First-principles data

Compound & Space group & Case & Theory & Remark & Binding energy of a single interstitial Zn atom [eV] \\
\hline
Ga$_4$SnSb$_2$Te & I$\bar{4}$2m, tetragonal & Zn$_\text{i}$ & r2SCAN+rVV10 & with one Ga atom pushed out of its site, with the framework broken & -1.33 \\